C₁₀H₈N₃O₆V (space group C2); r²SCAN+D3(BJ); unit cell volume (Z = 2): 547.7 Å³
NiCuAl₂ (space group P4/mmm); EAM (force field) (remark: doubtful: it relaxed to a cell whose proportions differ from the given one's by over 8%); unit cell volume (Z = 1): 57.39 Å³